First-principles data

When CaSc3Pd8 (R3m) is calculated with r2SCAN, the small-sphere absorption in water over the 400–700 nm range is 15 μm²/μm³ and the small-sphere absorption in water over the 700–1350 nm range is 4.9 μm²/μm³.